BeCd2Hg2Te5 (No. 1) was studied in DFT-r2SCAN, where its unit cell volume equals 322.8 Å³ and its number of formula units Z equals 1.
Sr2Ga6O11 (Pnnm) was studied in DFT-r2SCAN, where its unit cell volume equals 975.8 Å³ and its number of formula units Z equals 4.
Within DFT (LDA), zirconium silicon telluride (No. 129) is found to have a unit cell volume of 123.9 Å³ and a number of atoms in the cell of 6.
Within PET-OMat-S (machine-learned potential), YAl2Ge2 (No. 164) is found to have a unit cell volume (Z = 1) of 105.5 Å³.
Within DFT-PBEsol, Ca2PdO4 (No. 65) is found to have a unit cell volume (14 atoms) of 197.0 Å³.
hafnium(IV) selenide (No. 166) was studied in PET-OMAD-S+D3(BJ) (machine-learned potential), where its unit cell volume (hexagonal axes) equals 207.9 Å³ and its number of atoms in the cell equals 9.
Within WC, ε-Cu3Sn (No. 59) is found to have a unit cell volume of 112.3 Å³, a number of formula units Z of 2 and a volume per atom of 14.04 Å³.
Fe2CoPd3 (P4/mmm) was studied in DFT-r2SCAN, where its unit cell volume equals 80.82 Å³ and its number of atoms in the cell equals 6.
BePt3S4 (No. 131) was studied in DFT-r2SCAN, where its unit cell volume equals 282.9 Å³ and its number of formula units Z equals 2.
Pt6MgAl (No. 225) was studied in DFT-HSE06, where its unit cell volume (32 atoms) equals 473.5 Å³.
YPtAlGe (Cmcm) was studied in BEEF-vdW, where its unit cell volume (Z = 4) equals 315.1 Å³.
TaNbP2 (Pmm2) was studied in DFT-PBE, where its unit cell volume (4 atoms) equals 64.17 Å³ and its volume per atom equals 16.04 Å³.
Sr2Au4In2Ga (No. 139) was studied in DFT-r2SCAN, where its unit cell volume (18 atoms) equals 434.9 Å³.
indium(II) selenide (No. 216) was studied in PBE+D3, where its unit cell volume (Z = 4) equals 279.5 Å³.
vacancy-ordered double perovskite cesium titanium(IV) chloride was studied in DFT-PBEsol, where its unit cell volume equals 1054 Å³, its number of formula units Z equals 4 and its volume per atom equals 29.28 Å³.
Within r²SCAN+rVV10, CrMnAsF (Pmmn) is found to have a unit cell volume of 797.4 Å³ and a number of formula units Z of 14.